DFT results

formula, space group, method, electron effective mass at 12° from the normal to the ab plane [m0], effective electron mass at 12° to the a direction [m0], conduction-band effective mass along b [m0]
CdRbB₃O₆, C2/c, DFT (r2SCAN), 0.48, 0.65, 0.70